DFT results

According to HSE06, BeCdSn2As4 (100) [I-4] (8.7 Å film) has a calculated Eg^dir of 1.157 eV.
At the r²SCAN level, CuZnCr4Se8 [F-43m] shows an average Cu Bader charge of 0.50 e, an average Zn Bader charge of 0.84 e, an average Cr Bader charge of 1.26 e and an average Se Bader charge of -0.80 e.